Calculated properties

DD-RSH-CAM predicts that Al on Be's site in BaBe2Si2O7 (space group Pmn21) has a (+/−) thermodynamic transition level above the valence band edge of 7.96 eV, a (+/−) thermodynamic transition level below the conduction band edge of 1.91 eV, a (−/3−) thermodynamic transition level above the valence band edge of 9.16 eV and a (−/3−) thermodynamic transition level below the conduction band edge of 0.71 eV. r2SCAN+rVV10 with HSE06 band edges predicts that Ge-site In in alpha-germanium telluride (remark: further charges may be stable) has a (0/−) thermodynamic transition level above the valence band edge of 0.09 eV and a (0/−) thermodynamic transition level below the conduction band edge of 0.63 eV. DD-RSH-CAM predicts that a H interstitial defect in CaBi₂O₄ (space group C2/c) has a (+/−) thermodynamic transition level above the valence band edge of 3.94 eV and a (+/−) thermodynamic transition level below the conduction band edge of 0.64 eV. r2SCAN gives Ga-site Mg adjacent to an O vacancy defect in beta-gallium(III) oxide (space group C2/m) a (+/−) thermodynamic transition level above the valence band edge of 2.07 eV.